Simulation summary

[HSE06] BaSr2GaO4F (I4/mcm, no. 140), Cl_{O} (remark: further charges may be stable): trap level E_t − E_v (+/-) = 4.99 eV, trap depth E_c − E_t (+/-) = 0.74 eV
[r2SCAN+U and HSE06] potassium nickel phosphate (KNiPO4) (Pna21, no. 33): clamped-ion dielectric permittivity ε(∞) = 2.58, ionic contribution to the dielectric constant = 3.15, refractive index = 1.61, birefringence magnitude = 0.053, sub-bandgap reflectance = 0.054, optical polarizability = 8.08 Å³ per formula unit
[r2SCAN] Zr2AlSi (Pmmn, no. 59): intensity reflection coefficient at 450 nm = 46 %, intensity reflection coefficient at 550 nm = 49 %, intensity reflection coefficient at 633 nm = 48 %, intensity reflection coefficient at 650 nm = 48 %
[r2SCAN] Ba5SrCa5 (P-6m2, no. 187): number of electrons outside the atoms per formula unit = 0.18
[r2SCAN+rVV10] LiBeSb (P63mc, no. 186), (10-10) slab: surface energy per unit area = 0.82 J/m^2
[r2SCAN with HSE06 band edges] MgTe2O5 (Pbcn, no. 60), V_{O}, 8d: 0.19, 0.21, 0.18 (remark: further charges may be stable): zero-phonon line energy E_ZPL for capture of an electron by the defect with charge +2 = 2.24 eV, lattice reorganization energy λ (e⁻ capture, initial q = +2) = 1.47 eV, average vibrational quantum for electron capture by a centre of charge +2 = 27 meV, lower bound on the Huang–Rhys factor S for electron capture in charge state +2 = 54.7, classical NMP barrier (e⁻ capture, initial charge state +2) = 0.10 eV, PL peak position for radiative electron capture by the +2 charge state = 0.76 eV
[HSE06] Ba3NdRu2O9 (P63/m, no. 176) (remark: 4f levels left out): calculated direct gap E_g^dir = 1.61 eV
[r2SCAN+rVV10] scheelite-type calcium tungsten oxide, (114) slab: surface energy per unit area = 0.87 J/m^2